crystal, space group, method, result
MgIrAs, Pnma, r2SCAN, "plasma frequency ωp 3.04 eV; vF,rms 4.25 ×10⁵ m/s; electrical resistivity times electron MFP 24.1 ×10⁻¹⁶ Ω m²; minimum plasma frequency 2.47 eV; max. plasma freq. 3.39 eV; resistivity–mean free path product along the best axis 19.5 ×10⁻¹⁶ Ω m²"
Ag2Cu2TiS4, I-42m, r2SCAN, "max. thickness-shear k² 7.0 %; maximum e31,f 0.42 C m⁻²; largest energy harvesting figure of merit e31,f²/ε 2.2 GPa"